{"formula": "Li2KInCl6", "sg": "R-3", "xc": "DFT (PBEsol)", "elastic Debye temperature θD [K]": 212.2}
{"formula": "Y2Au2SO3", "sg": "Pm", "xc": "DFT (PBEsol)", "elastic Debye temperature θD [K]": 221.3}
{"formula": "LaPd2Al", "sg": "R-3m", "xc": "hybrid DFT (HSE06)", "elastic Debye temperature θD [K]": 241.8}
{"formula": "MgRuO4", "sg": "Pnc2", "xc": "hybrid DFT (HSE06)", "remark": "doubtful: it relaxed to a cell whose proportions differ from the given one's by over 8%", "elastic Debye temperature θD [K]": 552.7}
{"formula": "Ti5Cu2Ni", "sg": "I4/mmm", "xc": "MACE-MPA-0 (machine-learned potential)", "elastic Debye temperature θD [K]": 351.2}
{"formula": "ordered Hg0.8Zn0.2S0.2Te0.8", "sg": "Cm", "xc": "Stillinger-Weber (force field)", "elastic Debye temperature θD [K]": 153.1}
{"formula": "ScAgCuAl", "sg": "F-43m", "xc": "DFT (PBEsol)", "elastic Debye temperature θD [K]": 324.8}
{"formula": "MgPt2In", "sg": "I4/mmm", "xc": "DFT (PBEsol)", "elastic Debye temperature θD [K]": 283.6}
{"formula": "SrMg2AsP", "sg": "P3m1", "case": "SL with (m, n) = (1, 1)", "xc": "PET-MAD-S 1.6 (machine-learned potential)", "elastic Debye temperature θD [K]": 401.2}
{"formula": "VMoN2", "sg": "Pnnm", "xc": "DFT (PBEsol)", "elastic Debye temperature θD [K]": 854.9}
{"formula": "Ir2NiCuAl4", "sg": "Cmmm", "xc": "hybrid DFT (HSE06)", "elastic Debye temperature θD [K]": 424.1}
{"formula": "SrAl2Se4", "sg": "P4/nbm", "xc": "DFT (PBEsol)", "elastic Debye temperature θD [K]": 250.0}